Computed values

Compound, Symmetry, Method, Result
Sc2TaWC4, P2/m, DFT-r2SCAN, energy above hull 0.0 meV/atom; cohesive energy 7.46 eV/atom; states at Fermi level 0.24 per eV per atom; unenhanced Sommerfeld coefficient 4.48 mJ/(mol K²); density 9.17 g/cm³; formation energy with spin-orbit coupling -0.647 eV/atom
orthorhombic Ga5In, "Cmmm, orthorhombic", DFT-r2SCAN, energy above hull 134 meV/atom; cohesive energy 2.63 eV/atom; states at Fermi level 0.34 per eV per atom; unenhanced Sommerfeld coefficient 4.86 mJ/(mol K²); density 6.62 g/cm³
triclinic Zn4Au4Ag3, "P-1, triclinic", DFT-r2SCAN, energy above hull 32 meV/atom; cohesive energy 2.71 eV/atom; states at Fermi level 0.24 per eV per atom; unenhanced Sommerfeld coefficient 6.3 mJ/(mol K²); density 12.71 g/cm³; formation energy with spin-orbit coupling -0.155 eV/atom
orthorhombic MnMo3B3, "Cmcm, orthorhombic", DFT-r2SCAN, energy above hull 53 meV/atom; cohesive energy 5.98 eV/atom; states at Fermi level 0.41 per eV per atom; unenhanced Sommerfeld coefficient 6.72 mJ/(mol K²); density 8.51 g/cm³
monoclinic AuAgTe2S2, "P2/c, monoclinic", r²SCAN+rVV10, energy above hull 64 meV/atom; cohesive energy 3.05 eV/atom; states at Fermi level 0.04 per eV per atom; unenhanced Sommerfeld coefficient 0.54 mJ/(mol K²); density 7.09 g/cm³; formation energy with spin-orbit coupling -0.030 eV/atom
Hf2Ta2Rh, I4/mmm, DFT-r2SCAN, energy above hull 18 meV/atom; cohesive energy 7.19 eV/atom; states at Fermi level 0.93 per eV per atom; unenhanced Sommerfeld coefficient 10.95 mJ/(mol K²); density 14.91 g/cm³; formation energy with spin-orbit coupling -0.374 eV/atom
orthorhombic Cr2VC, "Cmcm, orthorhombic", DFT-r2SCAN, energy above hull 199 meV/atom; cohesive energy 4.92 eV/atom; states at Fermi level 0.72 per eV per atom; unenhanced Sommerfeld coefficient 6.76 mJ/(mol K²); density 7.03 g/cm³
Hf2V3Pt, R-3m, DFT-r2SCAN, energy above hull 0.0 meV/atom; cohesive energy 5.89 eV/atom; states at Fermi level 0.81 per eV per atom; unenhanced Sommerfeld coefficient 11.46 mJ/(mol K²); density 12 g/cm³; formation energy with spin-orbit coupling -0.494 eV/atom
FeCo5Ga6, Immm, DFT-r2SCAN, energy above hull 73 meV/atom; cohesive energy 3.92 eV/atom; states at Fermi level 0.30 per eV per atom; unenhanced Sommerfeld coefficient 8.6 mJ/(mol K²); density 9.05 g/cm³
tetragonal Ga2ZnRuBa, "P4/mmm, tetragonal", DFT-r2SCAN, energy above hull 0.0 meV/atom; cohesive energy 3.57 eV/atom; states at Fermi level 0.26 per eV per atom; unenhanced Sommerfeld coefficient 3.10 mJ/(mol K²); density 6.44 g/cm³
orthorhombic CuRhSc2, "Pmma, orthorhombic", DFT-r2SCAN, energy above hull 1 meV/atom; cohesive energy 5.02 eV/atom; states at Fermi level 0.52 per eV per atom; unenhanced Sommerfeld coefficient 4.96 mJ/(mol K²); density 6.34 g/cm³
cubic IrFeZrSc, "F-43m, cubic", DFT-r2SCAN, energy above hull 95 meV/atom; cohesive energy 5.95 eV/atom; states at Fermi level 0.36 per eV per atom; unenhanced Sommerfeld coefficient 3.40 mJ/(mol K²); density 9.61 g/cm³; formation energy with spin-orbit coupling -0.570 eV/atom